Within r²SCAN, CaCu5-type YNi5 (remark: metallic, and in good metals electrons carry most of the heat) is found to have a Pugh ratio (K/G) of 2.09, a longitudinal speed of sound of 5.80 km s⁻¹, a transverse speed of sound of 3.13 km s⁻¹, an average speed of sound of 3.50 km s⁻¹, a T_Debye of 440 K and a theoretical minimum κL of 1.2 W/(m K). Experimentally, it has a Debye temperature of 449.8 K (Haucke compound, polycrystal, calorimetric, low-temperature calorimetry).
Within r²SCAN, PdIn6Ga2O8 (Fm-3m) is found to have a Pugh ratio (K/G) of 2.38, a longitudinal speed of sound of 5.55 km s⁻¹, a transverse speed of sound of 2.88 km s⁻¹, an average speed of sound of 3.22 km s⁻¹, a T_Debye of 391 K and a theoretical minimum κL of 1.0 W/(m K).